Simulation summary

| crystal | symmetry | functional | EFG Vzz (O) [×10²¹ V/m²] | O-site field-gradient asymmetry parameter | O quadrupolar coupling constant CQ (absolute value) [MHz] | highest O NQR frequency [MHz] | EFG Vzz (Se) [×10²¹ V/m²] | Se-site field-gradient asymmetry parameter |
|---|---|---|---|---|---|---|---|---|
| Bi₂CdO₂Se₂ | P4₂/nmc, tetragonal | DFT (r2SCAN) | -0.56 | 0.62 | 0.348 | 0.098 | -12.7 | 0.19 |